| crystal | symmetry | functional | volume of the conventional unit cell [Å³] | number of formula units Z |
|---|---|---|---|---|
| Cd3HgTe4 | P-43m | Stillinger-Weber (force field) | 271.3 | 1 |